Computed values

| Compound | Symmetry | Method | Result |
|---|---|---|---|
| Al2TeSCl2 | Cm | r2SCAN+rVV10 shifted to the HSE06 gap | refractive index at 589 nm at 8° to the c axis 2.02; refractive index n for 589 nm light polarised nearly normal to the b–c plane 2.08; refractive index n along [010] at λ = 589 nm 2.20 |
| RbAgAuBr₆ | P1 | r2SCAN+rVV10 shifted to the HSE06 gap | refractive index at 589 nm at 42° to the c axis 1.81; n(589 nm) at 21° from the a axis 2.41; 589 nm refractive index along an indicatrix axis inclined at 37° to b 2.76 |
| LiSr₂BiS₄ | Imma | r2SCAN shifted to the HSE06 gap + SOC | refractive index along the a axis at 589 nm 2.97; refractive index n along [010] at λ = 589 nm 2.83; n (E ∥ c, λ = 589 nm) 3.15 |
| TbYAg₂Se₄ | Cmm2 | r2SCAN shifted to the HSE06 gap | refractive index along the a axis at 589 nm 3.07; refractive index n along [010] at λ = 589 nm 3.07; n (E ∥ c, λ = 589 nm) 3.03 |
| SrSnIrO6 | P-31c | r2SCAN shifted to the HSE06 gap | n(E ⊥ c) at 589 nm 3.14; n (E ∥ c, λ = 589 nm) 2.42 |
| Ni₂V₂O₇ | P2₁/c | r2SCAN+U shifted to the HSE06 gap | n(589 nm) at 39° from the a axis 2.23; refractive index at 589 nm at 49° to the c axis 2.31; refractive index n along [010] at λ = 589 nm 2.34 |
| LaTa₃O₉ | P2₁/m | r2SCAN shifted to the HSE06 gap | refractive index at 589 nm at 14° to the c axis 2.10; n(589 nm) at 16° from the a axis 2.19; refractive index n along [010] at λ = 589 nm 2.23 |
| Ca₂EuV₂O₈ | R3̄m | r2SCAN shifted to the HSE06 gap | n(E ⊥ c) at 589 nm 0.76; n (E ∥ c, λ = 589 nm) 1.70 |